{"compound": "CoTeSe2", "space_group": "No. 11", "system": "at 300 kelvin", "method": "r²SCAN+rVV10", "percentage ratio of third-order to harmonic forces under classical thermal sampling": 22, "Γ_4ph as a percentage of Γ_total for heat-carrying phonons": 13, "percentage contribution of tunneling to thermal conductivity": 7}
{"compound": "Sc2HfIr2", "space_group": "P-3m1", "system": "+1.5% uniaxial strain along [11-20]", "method": "PET-MAD-S 1.6 (machine-learned potential)", "remark": "without LO-TO splitting", "ω_max(Γ) [1/cm]": 250}
{"compound": "Gd6FeCl10", "space_group": "P-1", "method": "r²SCAN+rVV10", "number of electrons in occupied 3p states per Cl atom": 5.4, "Cl 3p-band center vs. VBM (occupied states) [eV]": -5.69}
{"compound": "Y3IrO6", "space_group": "No. 148", "system": "iridium-on-yttrium antisite", "method": "r²SCAN with HSE06 band edges", "donor level (+/0) above Ev [eV]": 1.12, "donor level (+/0) below Ec [eV]": 2.73, "acceptor level (0/-) above Ev [eV]": 1.12, "acceptor level (0/-) below Ec [eV]": 2.73, "double acceptor level (-/2-) above Ev [eV]": 1.95, "double acceptor level (-/2-) below Ec [eV]": 1.91}